Computed values

Q: What does DFT (r2SCAN) give for Ba2Pt6ZnGe (space group C2/m)?
A: The real part ε1 of the complex permittivity for 633 nm light is 7.2 and the imaginary part of the relative permittivity at 633 nm is 20.

Q: What does DFT (r2SCAN) give for Y2GaSn2 (space group C2/m)?
A: The real part ε1 of the complex permittivity for 633 nm light is 6.1 and the imaginary part of the relative permittivity at 633 nm is 20.

Q: What does DFT (r2SCAN) give for La2Ir4ZnP3 (space group P-4m2)?
A: The real part ε1 of the complex permittivity for 633 nm light is 7.7 and the imaginary part of the relative permittivity at 633 nm is 19.

Q: What does DFT (r2SCAN) give for the Y-Sc-Zn compound YSc3Zn8 (space group P3m1, trigonal)?
A: The real part ε1 of the complex permittivity for 633 nm light is -5.7 and the imaginary part of the relative permittivity at 633 nm is 14.

Task: estimate the DFT (r2SCAN) result for HfCrFe (space group Imma).
Answer: real part ε1 of the complex permittivity for 633 nm light 1.0 and imaginary part of the relative permittivity at 633 nm 31

Q: What does r²SCAN+rVV10 give for Y3InTe2 (space group Immm)?
A: The real part ε1 of the complex permittivity for 633 nm light is 2.6 and the imaginary part of the relative permittivity at 633 nm is 11.

Task: estimate the DFT (r2SCAN) result for ordered AuIn0.5Ga0.5 (space group P2_1/m, monoclinic).
Answer: real part ε1 of the complex permittivity for 633 nm light -28 and imaginary part of the relative permittivity at 633 nm 25

Task: estimate the DFT (r2SCAN) result for the Y-Nb-Pd compound YNb2Pd9 (space group I4/mmm, tetragonal).
Answer: real part ε1 of the complex permittivity for 633 nm light 13 and imaginary part of the relative permittivity at 633 nm 27

Task: estimate the r²SCAN+rVV10 result for Ni3Te2 (nickel telluride) (space group C2/m, monoclinic).
Answer: real part ε1 of the complex permittivity for 633 nm light -1.3 and imaginary part of the relative permittivity at 633 nm 10

Task: estimate the DFT (r2SCAN) result for the Sr-Pd-Ga compound SrPd9Ga3 (space group C2/m, monoclinic).
Answer: real part ε1 of the complex permittivity for 633 nm light -4.2 and imaginary part of the relative permittivity at 633 nm 19

Q: What does DFT (r2SCAN) give for Pt6Zn5Ge (platinum zinc germanide) (space group Immm, orthorhombic)?
A: The real part ε1 of the complex permittivity for 633 nm light is -6.5 and the imaginary part of the relative permittivity at 633 nm is 10.

Q: What does DFT (r2SCAN) give for the Ca-Rh-Ga compound Ca2Rh5Ga4 (space group Fmmm, orthorhombic)?
A: The real part ε1 of the complex permittivity for 633 nm light is -4.5 and the imaginary part of the relative permittivity at 633 nm is 12.

Task: estimate the DFT (r2SCAN) result for Sc5Au4Al (space group P4/mmm).
Answer: real part ε1 of the complex permittivity for 633 nm light -3.1 and imaginary part of the relative permittivity at 633 nm 11

Task: estimate the DFT (r2SCAN) result for the Sc-Ag-Al compound Sc2AgAl2 (space group C2/m, monoclinic).
Answer: real part ε1 of the complex permittivity for 633 nm light -4.8 and imaginary part of the relative permittivity at 633 nm 13

Q: What does DFT (r2SCAN) give for Ca2Ir3CuGe4 (calcium iridium copper germanide) (space group P-4m2, tetragonal)?
A: The real part ε1 of the complex permittivity for 633 nm light is -11 and the imaginary part of the relative permittivity at 633 nm is 10.

Q: What does DFT (r2SCAN) give for Pd2RhSe2 (space group Ibam)?
A: The real part ε1 of the complex permittivity for 633 nm light is 0.46 and the imaginary part of the relative permittivity at 633 nm is 23.

Q: What does DFT (r2SCAN) give for the Mg-Rh-Bi compound Mg4Rh2Bi5 (space group P2/m, monoclinic)?
A: The real part ε1 of the complex permittivity for 633 nm light is -12 and the imaginary part of the relative permittivity at 633 nm is 17.

Q: What does r²SCAN+rVV10 give for As2SbSr2 (space group P4/mbm, tetragonal)?
A: The real part ε1 of the complex permittivity for 633 nm light is -2.3 and the imaginary part of the relative permittivity at 633 nm is 15.

Task: estimate the r²SCAN+rVV10 result for La2NiP (lanthanum nickel phosphide) (space group Cmcm, orthorhombic).
Answer: real part ε1 of the complex permittivity for 633 nm light 4.8 and imaginary part of the relative permittivity at 633 nm 12

Q: What does r²SCAN+rVV10 give for Ca4LaY3Se8 (calcium lanthanum yttrium selenide) (space group R-3m, rhombohedral)?
A: The real part ε1 of the complex permittivity for 633 nm light is 0.59 and the imaginary part of the relative permittivity at 633 nm is 1.9.

Q: What does DFT (r2SCAN) give for the Ca-Ag-Al compound Ca12Ag6Al (space group Im-3, cubic)?
A: The real part ε1 of the complex permittivity for 633 nm light is -9.8 and the imaginary part of the relative permittivity at 633 nm is 10.

Q: What does DFT (r2SCAN) give for the La-Pd-Pt compound LaPdPt4 (space group P-6m2, hexagonal)?
A: The real part ε1 of the complex permittivity for 633 nm light is -7.6 and the imaginary part of the relative permittivity at 633 nm is 26.

Task: estimate the DFT (r2SCAN) result for the Ba-Ag-Ga compound BaAg4Ga2 (space group Cmmm, orthorhombic).
Answer: real part ε1 of the complex permittivity for 633 nm light -5.6 and imaginary part of the relative permittivity at 633 nm 16

Task: estimate the DFT (r2SCAN) result for SrCuSi (strontium copper silicide) (space group P-6m2, hexagonal).
Answer: real part ε1 of the complex permittivity for 633 nm light -5.7 and imaginary part of the relative permittivity at 633 nm 7.4

Task: estimate the DFT (r2SCAN) result for the Ta-Nb-Ir compound TaNb12Ir3 (space group Pmmm, orthorhombic).
Answer: real part ε1 of the complex permittivity for 633 nm light -3.4 and imaginary part of the relative permittivity at 633 nm 37

Q: What does r²SCAN+rVV10 give for CdBiSb (cadmium bismuth antimonide) (space group P3m1, trigonal)?
A: The real part ε1 of the complex permittivity for 633 nm light is -21 and the imaginary part of the relative permittivity at 633 nm is 24.

Task: estimate the r²SCAN+rVV10 result for PbCl3 (lead chloride) (space group Pmmn, orthorhombic).
Answer: real part ε1 of the complex permittivity for 633 nm light 0.79 and imaginary part of the relative permittivity at 633 nm 0.37

Task: estimate the DFT (r2SCAN) result for Al2GaRhSc3Sn2 (space group Amm2, orthorhombic).
Answer: real part ε1 of the complex permittivity for 633 nm light 5.3 and imaginary part of the relative permittivity at 633 nm 21

Task: estimate the r²SCAN+rVV10 result for BaSn2P2 (barium tin phosphide) (space group R-3m, rhombohedral).
Answer: real part ε1 of the complex permittivity for 633 nm light 18 and imaginary part of the relative permittivity at 633 nm 15

Task: estimate the r²SCAN+rVV10 result for HfTi2Se6 (hafnium titanium selenide) (space group P-31m, trigonal).
Answer: real part ε1 of the complex permittivity for 633 nm light -1.0 and imaginary part of the relative permittivity at 633 nm 16

Task: estimate the DFT (r2SCAN) result for Sr2MgIr3As4 (strontium magnesium iridium arsenide) (space group P-4m2, tetragonal).
Answer: real part ε1 of the complex permittivity for 633 nm light -2.7 and imaginary part of the relative permittivity at 633 nm 8.0

Task: estimate the DFT (r2SCAN) result for Ca2Pt2ZnAl (space group Ibam).
Answer: real part ε1 of the complex permittivity for 633 nm light -7.3 and imaginary part of the relative permittivity at 633 nm 20